Computed values

orthorhombic Hf2 Ir3 Ni3 in #47, +1.5% (010) biaxial strain
functional: r²SCAN
longest Ir–X distance (X = first-shell neighbor): 2.758 Å
relative change in the (010) interplanar spacing: -1.430 %